First-principles data

compound; space group; functional; remark; result
Ag4SbBi; F-43m, #216; TM; -; "volume of the conventional unit cell 490.7 Å³; number of atoms in the cell 24"
LiHgBi; Cmcm, #63; r²SCAN+rVV10; -; "volume of the conventional unit cell 279.9 Å³; number of atoms in the cell 12"
CuH; P6_3mc, #186; PBEsol; -; "volume of the conventional unit cell (Z = 2) 30.88 Å³; volume per atom 7.721 Å³"
NaIrS2; P-3m1, #164; HSE06; -; "volume of the conventional unit cell 71.62 Å³; number of formula units Z 1"
VMo4GeSi2; I4/mcm; PET-OMat-S (machine-learned potential); -; "volume of the conventional unit cell 461.0 Å³; number of atoms in the cell 32"
SnGe2SiO8; Cmm2; SevenNet-0+D3(BJ) (machine-learned potential); -; volume of the conventional unit cell (24 atoms) 235.7 Å³
A-site-ordered perovskite BaLaCo2O6; -; r2SCAN; -; volume of the conventional unit cell (10 atoms) 116.0 Å³
HfZrTi2Cu4Si8; I4mm, #107; r2SCAN; -; "volume of the conventional unit cell (32 atoms) 461.5 Å³; volume per atom 14.42 Å³"
CsHg4P3; P4/mmm, #123; r²SCAN+rVV10; -; "volume of the conventional unit cell 207.0 Å³; number of atoms in the cell 8"
Rb2KTlBr4; P2/m, #10; PET-OMat-S (machine-learned potential); -; "volume of the conventional unit cell 325.7 Å³; number of atoms in the cell 8"
rock-salt ZrN; Fm-3m; PBE; doubtful; volume of the conventional unit cell (8 atoms) 97.11 Å³
Mg3Sc2Rh; P4/mmm; MACE-MPA-0 (machine-learned potential); -; "volume of the conventional unit cell 127.7 Å³; number of formula units Z 1; volume per atom 21.29 Å³"
TaO2; I4_1/a, #88; r2SCAN; -; volume of the conventional unit cell (Z = 16) 559.7 Å³
RuCoPdNi; Pmmm; PET-OMat-S (machine-learned potential); -; "volume of the conventional unit cell 51.33 Å³; number of formula units Z 1"
PtBi; Pm-3m, #221; SCAN; -; "volume of the conventional unit cell 41.72 Å³; number of formula units Z 1"
V3GaO6; R3; r2SCAN; -; volume of the conventional unit cell (hexagonal axes, 30 atoms) 299.2 Å³